Computed values

| Compound | Space group | Case | Theory | Remark | Result |
|---|---|---|---|---|---|
| monoclinic Dy2O3 | C2/m, no. 12 | Zr_Dy, 4i, frac. coords. 0.47 0 0.19, growth conditions minimizing the defect's E_form | r2SCAN with HSE06 band edges | further charges may be stable | E_f(q = +1, EF = E_VBM) -4.12 eV |
| MoO3 | P6_3/m, no. 176 | V_O, 6h position, fractional coordinates 0.01, 0.28, 0.25, at the chemical potentials of the compound's decomposition products | r2SCAN with HSE06 band edges | further charges may be stable | E_f(q = +2, EF = E_VBM) -2.61 eV; E_f(q = +1, EF = E_VBM) -0.65 eV; E_f(q = 0, EF = E_VBM) 2.89 eV |
| Ag2Ga2SeS3 | C2 | interstitial H, in the growth that favours it most | r2SCAN with HSE06 band edges | - | E_f(q = +1, EF = E_VBM) 0.37 eV; E_f(q = 0, EF = E_VBM) 2.37 eV; E_f(q = -1, EF = E_VBM) 3.64 eV |
| Al5As3S3 | Pmm2, no. 25 | N_S, Wyckoff position 2h (0.5, 0.34, 0.27), at the chemical potential limit most favourable to the defect | r2SCAN with HSE06 band edges | further charges may be stable | E_f(q = 0, EF = E_VBM) 2.18 eV; E_f(q = -1, EF = E_VBM) 2.82 eV |
| ordered MgBr0.5Cl1.5 | R-3m, no. 166 | Ni_Mg, 9e (0.5, 0, 0), under optimal growth conditions for forming this defect | r2SCAN+rVV10 with HSE06 band edges | - | E_f(q = +2, EF = E_VBM) -0.17 eV; E_f(q = +1, EF = E_VBM) -0.39 eV; E_f(q = 0, EF = E_VBM) 0.35 eV; E_f(q = -1, EF = E_VBM) 5.01 eV; E_f(q = -2, EF = E_VBM) 11.32 eV |
| Sn(SeO3)2 | P2_1/c, no. 14 | Sb_Sn, at the chemical potential limit most favorable to the defect | r2SCAN with HSE06 band edges | - | E_f(q = +1, EF = E_VBM) -2.57 eV; E_f(q = -1, EF = E_VBM) 3.92 eV |
| MgZrIrIn | F-43m, no. 216 | H_i, at the chemical potential limit most favorable to the defect | r2SCAN with HSE06 band edges | - | E_f(q = +1, EF = E_VBM) 0.61 eV; E_f(q = 0, EF = E_VBM) 1.70 eV |
| La(CN2)Cl | P2_1/m, no. 11 | V_Cl, in equilibrium with the host's decomposition products | r2SCAN with HSE06 band edges | - | E_f(q = +1, EF = E_VBM) -2.03 eV; E_f(q = 0, EF = E_VBM) 1.64 eV; E_f(q = -1, EF = E_VBM) 5.83 eV |
| AlSb | - | H_i, at the chemical potential limit most favorable to the defect | r2SCAN+rVV10 with HSE06 band edges | - | E_f(q = +1, EF = E_VBM) 1.33 eV; E_f(q = 0, EF = E_VBM) 2.40 eV; E_f(q = -1, EF = E_VBM) 2.53 eV |
| KBiS2 | R-3m, no. 166 | Bi_K, at the chemical potential limit most favorable to the defect | r2SCAN+rVV10 with HSE06 band edges | further charges may be stable | E_f(q = +2, EF = E_VBM) -2.74 eV; E_f(q = +1, EF = E_VBM) -0.61 eV; E_f(q = 0, EF = E_VBM) 1.52 eV |
| MoSeS | P-6m2, no. 187 | V_Se, at the chemical potential limit most favorable to the defect | r2SCAN+rVV10 with HSE06 band edges | - | E_f(q = 0, EF = E_VBM) 1.59 eV; E_f(q = -1, EF = E_VBM) 2.83 eV; E_f(q = -2, EF = E_VBM) 4.14 eV |
| Zn3TeS2 | Cc, no. 9 | Al_Zn, 4a site (0, 0.08, 0), most favorable growth conditions for the defect | r2SCAN with HSE06 band edges | further charges may be stable | E_f(q = +1, EF = E_VBM) -1.18 eV; E_f(q = -1, EF = E_VBM) 3.92 eV |